Computed values

Task: estimate the HSE06+BSE result for LiHgBiF₆ (#143).
Answer: binding energy of the lowest direct exciton 1.234 eV, energy of the lowest bright exciton 4.455 eV and refractive index at 589 nm with excitons 1.928

Task: estimate the r²SCAN result for NbS (#187).
Answer: colour CIELAB (L*) 69, colour CIELAB (a*) -5, colour CIELAB (b*) -9 and colour CIELAB (C*) 10

Task: estimate the PET-MAD, harmonic, on a structure that the potential relaxed and DFT didn't result for La₂AlSe₅ (#8).
Answer: lowest optical phonon at Γ (negative if imaginary) by a learned potential 29 cm⁻¹, highest phonon at Γ without the LO shift by a learned potential 404 cm⁻¹, lowest phonon among the waves that double the cell (negative if imaginary) by a learned potential 23 cm⁻¹, most imaginary phonon (negative, or 0 if there is none) by a learned potential 0 cm⁻¹, top of the phonon spectrum by a learned potential 418 cm⁻¹ and mean phonon frequency by a learned potential 144 cm⁻¹

Task: estimate the SevenNet-l3i5 (machine-learned potential) result for Ir₅Pt (#123).
Answer: lowest optical phonon at the zone centre (negative if imaginary) 55.34 cm⁻¹

Task: estimate the r²SCAN result for CuBe₂GaTe₄ (#82).
Answer: electronic permittivity by r2SCAN 8.65

Q: What does r²SCAN give for Ca₃RuGa₃ (#12)?
A: The colour CIELAB (L*) is 77, the colour CIELAB (a*) is -2, the colour CIELAB (b*) is 4 and the colour CIELAB (C*) is 5.

Q: What does GGA-PBEsol give for Mg2HgGe (Fm-3m)?
A: The energy of formation is -0.22 eV per atom.

Task: estimate the HSE result for FeZrTaO₆ (#102).
Answer: calculated band gap 3.60 eV

Task: estimate the r2SCAN+U+rVV10 result for MnIF₂ (#12).
Answer: volume 19.1 Å³ per atom

Q: What does SCAN give for Sc₃Te₂Se (#164) (uniaxially strained by -1.5% along [0001])?
A: The density of states within about 0.2 eV of the Fermi level is 0.725 states/eV per atom.

Task: estimate the r²SCAN result for a neutral Zn vacancy in BaPd2Zn2 (I4/mmm) (Zn-rich).
Answer: defect formation energy 1.14 eV

Q: What does r²SCAN give for Sc3Co2RuSn3 (P-62m)?
A: The elastic constant (C11) is 192 GPa, the elastic constant (C12) is 90.6 GPa, the elastic constant (C13) is 72.9 GPa, the elastic constant (C33) is 130 GPa and the elastic constant (C44) is 69.8 GPa.

Q: What does r2SCAN shifted to the HSE06 gap give for Zr₃O₃N₂ (#8)?
A: The refractive index at 589 nm (at 39° from c) is 2.29, the refractive index at 589 nm (along b) is 2.34 and the refractive index at 589 nm (at 39° from a) is 2.35.

Q: What does r2SCAN with spin–orbit coupling give for hole transport in Mg₃PtO₂(BO₃)₂ (#12)?
A: The Seebeck coefficient at 600 K (doping 1e+18 per cm³) is 757 μV/K, the Seebeck coefficient at 600 K (doping 1e+19 per cm³) is 559 μV/K, the Seebeck coefficient at 600 K (doping 1e+20 per cm³) is 362 μV/K and the Seebeck coefficient at 600 K (doping 1e+21 per cm³) is 172 μV/K.

Q: What does r²SCAN give for Sc₂CoGa₈ (#123)?
A: The permittivity at 633 nm (ε1) is 3.3 and the permittivity at 633 nm (ε2) is 35.

Task: estimate the LDA result for YAuS₂ (#166).
Answer: energy of formation -1.35 eV per atom